Simulation summary

Mg2La3Sb6 (C2/m) was studied in r²SCAN+rVV10, where its mean net atomic charge of La from Bader analysis equals 1.54 e, its mean net atomic charge of Mg from Bader analysis equals 1.52 e and its mean net atomic charge of Sb from Bader analysis equals -1.28 e.
PuPbO4 (Pbcm) was studied in r²SCAN+U, where its mean net atomic charge of Pb from Bader analysis equals 1.50 e, its mean net atomic charge of Pu from Bader analysis equals 2.70 e and its mean net atomic charge of O from Bader analysis equals -1.05 e.
CuNbZr2 (P4/mmm) was studied in r²SCAN, where its mean net atomic charge of Zr from Bader analysis equals 0.93 e, its mean net atomic charge of Nb from Bader analysis equals -0.67 e and its mean net atomic charge of Cu from Bader analysis equals -1.19 e.
RhRuTaSc (F-43m) was studied in r²SCAN, where its mean net atomic charge of Sc from Bader analysis equals 1.56 e, its mean net atomic charge of Ta from Bader analysis equals 1.14 e, its mean net atomic charge of Ru from Bader analysis equals -1.35 e and its mean net atomic charge of Rh from Bader analysis equals -1.35 e.
Ta2SrN4 (Cmcm) was studied in r²SCAN, where its mean net atomic charge of Sr from Bader analysis equals 1.49 e, its mean net atomic charge of Ta from Bader analysis equals 2.59 e and its mean net atomic charge of N from Bader analysis equals -1.67 e.
Within r²SCAN, C15 Ru2Pu is found to have a mean net atomic charge of Pu from Bader analysis of 1.18 e and a mean net atomic charge of Ru from Bader analysis of -0.59 e.
Within r²SCAN+rVV10, NbZrTe4 (C2/m) is found to have a mean net atomic charge of Zr from Bader analysis of 1.67 e, a mean net atomic charge of Nb from Bader analysis of 1.28 e and a mean net atomic charge of Te from Bader analysis of -0.74 e.
orthorhombic YF3 was studied in r²SCAN, where its mean net atomic charge of Y from Bader analysis equals 2.43 e and its mean net atomic charge of F from Bader analysis equals -0.81 e.
HfAgKCl6 (P-31c) was studied in r²SCAN+rVV10, where its mean net atomic charge of K from Bader analysis equals 0.88 e, its mean net atomic charge of Ag from Bader analysis equals 0.64 e, its mean net atomic charge of Hf from Bader analysis equals 2.52 e and its mean net atomic charge of Cl from Bader analysis equals -0.67 e.
Within r²SCAN, Ga3In2Pd (P63/mmc) is found to have a mean net atomic charge of Pd from Bader analysis of -0.66 e, a mean net atomic charge of In from Bader analysis of 0.33 e and a mean net atomic charge of Ga from Bader analysis of 0.00 e.
Within r²SCAN, Sn2MgCe (I-42m) is found to have a mean net atomic charge of Ce from Bader analysis of 1.30 e, a mean net atomic charge of Mg from Bader analysis of 1.42 e and a mean net atomic charge of Sn from Bader analysis of -1.36 e.
Within r²SCAN+rVV10, Cs2CoS2 (Ibam) is found to have a mean net atomic charge of Cs from Bader analysis of 0.77 e, a mean net atomic charge of Co from Bader analysis of 0.85 e and a mean net atomic charge of S from Bader analysis of -1.20 e.
RbN2H6Se (C2/c) was studied in r²SCAN+rVV10, where its mean net atomic charge of Rb from Bader analysis equals 0.82 e, its mean net atomic charge of N from Bader analysis equals -1.17 e, its mean net atomic charge of H from Bader analysis equals 0.38 e and its mean net atomic charge of Se from Bader analysis equals -0.75 e.
Within r²SCAN+U, Cu2Na2PoO6 (C2/m) is found to have a mean net atomic charge of Na from Bader analysis of 0.88 e, a mean net atomic charge of Cu from Bader analysis of 1.18 e, a mean net atomic charge of Po from Bader analysis of 2.94 e and a mean net atomic charge of O from Bader analysis of -1.18 e.
raspite (PbWO4) (P21/c) was studied in r²SCAN, where its mean net atomic charge of Pb from Bader analysis equals 1.54 e, its mean net atomic charge of W from Bader analysis equals 3.06 e and its mean net atomic charge of O from Bader analysis equals -1.15 e.
AuIr2CoLa6 (R3) was studied in r²SCAN, where its mean net atomic charge of La from Bader analysis equals 1.17 e, its mean net atomic charge of Co from Bader analysis equals -1.58 e, its mean net atomic charge of Ir from Bader analysis equals -1.98 e and its mean net atomic charge of Au from Bader analysis equals -1.49 e.
Sr3In2N4 (C2/c) was studied in r²SCAN, where its mean net atomic charge of Sr from Bader analysis equals 1.46 e, its mean net atomic charge of In from Bader analysis equals 1.27 e and its mean net atomic charge of N from Bader analysis equals -1.73 e.
Within r²SCAN, RuCoSb6 (C2/m) is found to have a mean net atomic charge of Co from Bader analysis of -0.23 e, a mean net atomic charge of Ru from Bader analysis of -0.51 e and a mean net atomic charge of Sb from Bader analysis of 0.12 e.
GdRbP4O12 (P21/c) was studied in r²SCAN, where its mean net atomic charge of Rb from Bader analysis equals 0.91 e, its mean net atomic charge of Gd from Bader analysis equals 2.36 e, its mean net atomic charge of P from Bader analysis equals 3.87 e and its mean net atomic charge of O from Bader analysis equals -1.56 e.
YYbCl6 (C2) was studied in r²SCAN+rVV10, where its mean net atomic charge of Yb from Bader analysis equals 2.06 e, its mean net atomic charge of Y from Bader analysis equals 2.18 e and its mean net atomic charge of Cl from Bader analysis equals -0.71 e.
Within r²SCAN, Pd12MnLa3 (P4/mmm) is found to have a mean net atomic charge of La from Bader analysis of 1.47 e, a mean net atomic charge of Mn from Bader analysis of 0.95 e and a mean net atomic charge of Pd from Bader analysis of -0.45 e.
Within r²SCAN, double perovskite IrYSr2O6 (P21/c) is found to have a mean net atomic charge of Sr from Bader analysis of 1.62 e, a mean net atomic charge of Y from Bader analysis of 2.17 e, a mean net atomic charge of Ir from Bader analysis of 2.06 e and a mean net atomic charge of O from Bader analysis of -1.25 e.
Within r²SCAN, Al3RbP6O20 (C2221) is found to have a mean net atomic charge of Rb from Bader analysis of 0.92 e, a mean net atomic charge of Al from Bader analysis of 2.62 e, a mean net atomic charge of P from Bader analysis of 3.90 e and a mean net atomic charge of O from Bader analysis of -1.61 e.
InZrHfC (P-3m1) was studied in r²SCAN, where its mean net atomic charge of Hf from Bader analysis equals 1.62 e, its mean net atomic charge of Zr from Bader analysis equals 1.59 e, its mean net atomic charge of In from Bader analysis equals -0.94 e and its mean net atomic charge of C from Bader analysis equals -2.28 e.